Computed values

Crystal, Space group, Functional, Result
Eu2BN2Cl, "R-3m, no. 166", DFT-r2SCAN, volume of the unit cell (hexagonal axes) 355.0 Å³; number of atoms in the cell 18
TaW2, "P6_3/mmc, no. 194", r²SCAN-L, unit cell volume (Z = 4) 210.0 Å³
Pb4N2HBr, "R-3m, no. 166", DFT-r2SCAN, cell volume (hexagonal axes) 496.7 Å³; number of formula units Z 3
LaPtGeSi, "Cmcm, no. 63", BEEF-vdW, conventional cell volume (16 atoms) 332.3 Å³